Calculated properties

formula	space group	method	result
CsK$_2$TiF$_6$	P2$_1$/c	HSE06 hybrid DFT	largest absolute integrated magnetization in any Ti atomic sphere 0.72 μB
CsLiCeCl$_5$	C2/c	HSE06 hybrid DFT	largest absolute integrated magnetization in any Ce atomic sphere 0.98 μB
LaMnAl$_{11}$O$_{19}$	P6$_3$mc	HSE06 hybrid DFT	largest absolute integrated magnetization in any Mn atomic sphere 3.95 μB
NiPd(BO3)2	R-3	HSE06 hybrid DFT	largest absolute integrated magnetization in any Ni atomic sphere 1.73 μB
CdMnH$_2$Cl$_8$	C2/m	HSE06 hybrid DFT	largest absolute integrated magnetization in any Mn atomic sphere 3.17 μB
K$_2$NaMnBr$_5$	Cmc2$_1$	HSE06 hybrid DFT	largest absolute integrated magnetization in any Mn atomic sphere 4.46 μB
SrCu$_4$Au$_3$O$_{12}$	Im$\bar{3}$	HSE06 hybrid DFT	largest absolute integrated magnetization in any Cu atomic sphere 1.03 μB
NiIr$_2$O$_6$	P4$_2$/mnm	HSE06 hybrid DFT	largest absolute integrated magnetization in any Ni atomic sphere 1.67 μB; largest absolute integrated magnetization in any Ir atomic sphere 0.72 μB
BaSr$_2$MnO$_5$	I4/mcm	HSE06 hybrid DFT	largest absolute integrated magnetization in any Mn atomic sphere 2.33 μB
FeHBr$_4$	Cc	HSE06 hybrid DFT	largest absolute integrated magnetization in any Fe atomic sphere 3.88 μB; largest absolute integrated magnetization in any Br atomic sphere 0.18 μB
Cu$_2$ScCrO$_4$	P$\bar{3}$m1	HSE06 hybrid DFT	largest absolute integrated magnetization in any Cr atomic sphere 2.54 μB
Pb4MnSb3O13	Cm	HSE06 hybrid DFT	largest absolute integrated magnetization in any Mn atomic sphere 3.40 μB
SrMnNpO$_5$	P$\bar{1}$	HSE06 hybrid DFT	largest absolute integrated magnetization in any Mn atomic sphere 3.96 μB; largest absolute integrated magnetization in any Np atomic sphere 1.19 μB
Na$_3$BeO$_3$	P2$_1$/c	HSE06 hybrid DFT	largest absolute integrated magnetization in any O atomic sphere 0.43 μB
Ca1 Ni1 O7 P2	P-1	HSE06 hybrid DFT	largest absolute integrated magnetization in any Ni atomic sphere 1.76 μB
rubidium vanadyl phosphate	P2$_1$2$_1$2$_1$	HSE06 hybrid DFT	largest absolute integrated magnetization in any V atomic sphere 0.70 μB
Li3Ni2CoO6	C2/m	HSE06 hybrid DFT	largest absolute integrated magnetization in any Ni atomic sphere 0.88 μB; largest absolute integrated magnetization in any O atomic sphere 0.12 μB
Fr$_4$CuSi$_2$O$_7$	P$\bar{1}$	HSE06 hybrid DFT	largest absolute integrated magnetization in any Cu atomic sphere 0.68 μB
SrCu(SeO$_3$)$_2$	C2/c	HSE06 hybrid DFT	largest absolute integrated magnetization in any Cu atomic sphere 0.73 μB
CsAgBiBr$_6$	C2	HSE06 hybrid DFT	largest absolute integrated magnetization in any Ag atomic sphere 0.34 μB; largest absolute integrated magnetization in any Br atomic sphere 0.13 μB
K3MgMn2Cl9	P-3m1	HSE06 hybrid DFT	largest absolute integrated magnetization in any Mn atomic sphere 4.45 μB
α-molybdenum trichloride	-	HSE06 hybrid DFT	largest absolute integrated magnetization in any Mo atomic sphere 2.08 μB
cobalt hydroxide	C2/m	HSE06 hybrid DFT	largest absolute integrated magnetization in any Co atomic sphere 2.65 μB
KCe$_2$Br$_7$	Cmmm	HSE06 hybrid DFT	largest absolute integrated magnetization in any Ce atomic sphere 0.99 μB